DFT results

* Ba9TiTa8O27 in P4/mmm, plane: (0 0 1), along: 1 0 0: r²SCAN ideal shear strength of the (001) planes along a 24.2 GPa, shear strain at the peak stress 25 %